Computed values

1. rock-salt MgO(100)/tetragonal SrS2(001) interface, coincidence cell 2: r²SCAN+rVV10 work of interfacial separation 0.299 J/m2, shortest nearest-neighbour distance across the interface 2.85 Å, interface dipole barrier -0.109 eV
2. Cu4ScInAl2S4Se4 (C2, #5), (100) biaxial strain, ε = -2%: HSE06 theoretical band gap 2.03 eV
3. Be2SSe (I-42d, #122): PBEsol+D3(BJ)-ATM theoretical minimum direct energy gap 2.654 eV
4. ScTaGa (P4/nmm, #129): r²SCAN unit-cell parameter a 3.931 Å, c-axis lattice parameter 7.514 Å, ρ 8.456 g cm⁻³, average nearest-neighbor distance 2.807 Å, mean bond length at the Sc site for 9-fold coordination 3.022 Å
5. Ni5SnTe2 (I4/mmm): r²SCAN+rVV10 3d orbital population per Ni atom (occupied states) 8.9, centre of gravity of the occupied Ni 3d states with respect to the Fermi energy -2.12 eV, 5s orbital population per Sn atom (occupied states) 1.4, centre of gravity of the occupied Sn 5s states with respect to the Fermi energy -8.98 eV, 5p orbital population per Sn atom (occupied states) 3.1, centre of gravity of the occupied Sn 5p states with respect to the Fermi energy -4.71 eV
6. YPt3Ge (P4mm, #99): optB88-vdW ΔH_f -0.92 eV/atom
7. CdHgS2, (100) film, about 10 Å thick ({110} on the underlying cubic axes), with Te for the outermost S: HSE06 electron affinity 3.94 eV
8. anticotunnite Rb2S, at a temperature of 300 K: r²SCAN+rVV10 κ_L,a 0.61 W/(m K), lattice thermal conductivity κ_l in the b direction 0.70 W/(m K), LTC along the c-axis 0.76 W/(m K)
9. Sc2Pt9Sb (P4/mmm, #123): r²SCAN imaginary part of the dielectric constant due to interband transitions at 3 eV 22, imaginary part of the dielectric constant due to interband transitions at 5 eV 8.8
10. GeInSbSe (P3m1, #156): RPA@r²SCAN ΔH_f -0.24 eV/atom
11. La3C2I3 (C222_1, #20): r²SCAN+rVV10 ΔH_f -1.26 eV/atom
12. Ga3Al4SbAs6 (C2, #5), (20-1) slab: r²SCAN surface energy σ 0.85 J/m2
13. In2HfSiO7 (Cm, #8): r²SCAN ΔH_f -2.67 eV/atom
14. SrZrSi2O7 (C2, #5): r²SCAN longitudinal e_max 0.73 C m⁻², longitudinal d_max 4.1 pC/N, highest shear-mode piezoelectric charge coefficient 10.4 pC/N, absolute value of the hydrostatic piezoelectric charge coefficient 1.3 pC/N, largest longitudinal piezoelectric voltage constant 39.7 mV m/N, max. thickness-mode k² 2.3 %
15. Ca3ScGe4 (Pmm2, #25), gap: HSE06, wavelength: 365, period: 100, width: 30, height: 150: r²SCAN, with independent particles film refractive index at 365 nm 2.77, imaginary refractive index k of the film at 365 nm 2.48
16. 3R-YCuO2, V_{O} defect: r²SCAN with HSE06 band edges (remark: further charges may be stable) zero-phonon transition energy for electron capture by the q = +1 defect 2.52 eV, relaxation energy E_rel (electron capture, initial charge +1) 0.74 eV, average vibrational quantum for electron capture by a centre of charge +1 32 meV, lower-bound Huang-Rhys factor for capture of an electron by the defect with charge +1 23.0, classical ΔE_b for nonradiative electron capture at charge +1 1.08 eV, vertical emission energy for radiative electron capture by the +1 state 1.79 eV